formula  symmetry  method  remark  result
Sc4TeSe5  Fdd2  r2SCAN+rVV10  -  cell volume 1986 Å³; number of formula units Z 8; volume per atom 24.83 Å³
Cd2Si2P3Sb  C2  DFT-HSE06  -  cell volume 371.6 Å³; number of formula units Z 2; volume per atom 23.23 Å³
RbKRh2O4  P-6m2  DFT-r2SCAN  -  cell volume 104.2 Å³; number of atoms in the cell 8
LiNbCoGa  F-43m  DFT-PBE  -  cell volume (16 atoms) 208.5 Å³; volume per atom 13.03 Å³
CaHgSn2As4  I-4  r2SCAN+rVV10  -  cell volume 476.8 Å³; number of atoms in the cell 16
ZrSi2N4  P21/m  PET-OMAD-S (machine-learned potential)  -  cell volume 173.5 Å³; number of formula units Z 2
antifluorite K2S  -  PBE0  -  cell volume 406.2 Å³; number of formula units Z 4
B2S3  P21/c  r2SCAN+rVV10  -  cell volume (40 atoms) 787.6 Å³
eta-Zr3Zn3O  -  r2SCAN+rVV10  -  cell volume 1745 Å³; number of formula units Z 16
Fe7Mo6  R-3m  DFT-PBEsol  doubtful  cell volume (hexagonal axes) 484.4 Å³; number of formula units Z 3; volume per atom 12.42 Å³
Eu2HfZrP4  P2/m  DFT-HSE06  not the ground state  cell volume 175.6 Å³; number of formula units Z 1
LaTaSi  P4/nmm  DFT-r2SCAN  -  cell volume 139.6 Å³; number of formula units Z 2